Simulation summary

According to r2SCAN+rVV10, Mg$_{2}$Cd$_{3}$Se$_{5}$ [I-4m2, tetragonal] has a hole mass (in the ab plane) of 0.85 m_e and a hole mass (along c) of 1.7 m_e. At the r²SCAN level, TaRhAl$_{2}$ [P4/mmm, tetragonal] shows a states at the Fermi level of 0.30 per eV per atom. According to r²SCAN, CuHg$_{2}$AlS$_{4}$ [I-4, tetragonal] (remark: signs depend on the cell's orientation) has a piezoelectric stress coefficient (e14) of -0.48 C/m², a piezoelectric stress coefficient (e15) of 0.04 C/m², a piezoelectric stress coefficient (e31) of 0.00 C/m² and a piezoelectric stress coefficient (e36) of -0.55 C/m². At the r2SCAN+U level, CrVF$_{6}$ [R-3, rhombohedral] shows a mean on site force constant (Cr) of 435 N/m, a mean on site force constant (V) of 389 N/m and a mean on site force constant (F) of 143 N/m. According to r2SCAN+SOC, NaNbN$_{2}$ [R-3m, rhombohedral] has a valence spin splitting of 0.00 meV, a valence spin splitting coefficient α of 0.00 eV Å, a conduction spin splitting of 0.00 meV and a conduction spin splitting coefficient α of 0.00 eV Å. At the r²SCAN level, La$_{4}$Rh$_{3}$Au [Pmm2, orthorhombic] shows a density of 8.97 g/cm³, an energy above competing phases of 30 meV/atom, a cohesive energy of 5.24 eV/atom and a states at Fermi level of 0.58 per eV per atom. At the r2SCAN+rVV10 level, Ga$_{15}$NbSe$_{40}$ [P1, triclinic] shows a bulk modulus of 19 GPa. At the r2SCAN+U level, KCoFe(PO$_{4}$)$_{2}$ [P2$_{1}$/c, monoclinic] shows an energy above hull of 0.0 meV/atom and a density of 3.39 g/cm³. According to GGA-PBEsol, ScZn$_{2}$Ga [P4/mmm, tetragonal] has a resistivity at 300 K of 16.0 μΩ cm. At the HSE level, BiMn2O2(PO4) [Pnma] shows a theoretical least direct gap of 3.44 eV and a theoretical band gap with spin-orbit coupling of 3.00 eV. At the r2SCAN+U+rVV10 level, Hg3MoTe2F6 [C2/m] shows an energy of formation of -1.70 eV per atom. According to r²SCAN, Ag$_{3}$Zn$_{3}$Al [P6$_{3}$/m, hexagonal] has a resistivity times mean free path along worst axis of 11.3 ×10⁻¹⁶ Ω m².